r2SCAN gives hexagonal Mg-Ga compound Mg2Ga in P-62c a unit cell volume (18 atoms) of 354.4 Å³.
r2SCAN predicts that CsCdAsO4 in Cc has a unit-cell volume of 550.2 Å³, a number of atoms in the cell of 28 and a volume per atom of 19.65 Å³.